First-principles data

crystal  space group  functional  AMSET-calculated electron mobility μe at 900 K [cm²/Vs]  AMSET-calculated power factor (PF) at 900 K, maximised over electron concentration [μW/(cm K²)]  Seebeck coefficient calculated with AMSET at 900 K and an electron concentration of 10¹⁹ cm⁻³ [uV/K]  zT_max (n-type, 900 K, assumed κ_lat)  AMSET electron mobility along the second-best axis at 900 K [cm²/Vs]  1/τ_POP (electrons, pure crystal, 900 K) [per ps]
Cd2Zn2SeS3  C2  AMSET without the carriers' screening of phonons (r2SCAN's bands fitted to HSE06's, with spin-orbit coupling)  54  4.4  -225  0.31  54  156.5
NaCd4P3  R-3m  AMSET without the carriers' screening of phonons (r2SCAN's bands fitted to HSE06's, with spin-orbit coupling)  82  7.2  -198  0.32  111  155.6